Formula; Space group; Functional; Remark; Excess of the least direct gap over the band gap by DD-r2SCANH [eV]
ErOF; R-3m; DD-r²SCANH; 4f levels left out; 0.00
BiTiVO6; #18; DD-r²SCANH with spin-orbit coupling; -; 0.02
Pb2TiSnO6; #146; DD-r²SCANH with spin-orbit coupling; -; 0.01
Li2CaNb4O8; #10; DD-r²SCANH with spin-orbit coupling; -; 0.00
LiAg2VS4; Pmn21; DD-r²SCANH with spin-orbit coupling; -; 0.31
RbNaCd3O4; #8; DD-r²SCANH with spin-orbit coupling; -; 0.00
aluminum nitride; #205; DD-r²SCANH; -; 0.00
In5S5Br; Pmn21; DD-r²SCANH with spin-orbit coupling; -; 0.13
lutetium oxyhydride; #62; DD-r²SCANH with spin-orbit coupling; -; 0.68
Cs2Ag2ZrTe4; #21; DD-r²SCANH with spin-orbit coupling; -; 0.35
La2Si3O9; P63/m; DD-r²SCANH with spin-orbit coupling; -; 0.24
Zn2SnSiP4; I-4; DD-r²SCANH with spin-orbit coupling; -; 0.22
BaCuP; #62; DD-r²SCANH with spin-orbit coupling; -; 0.00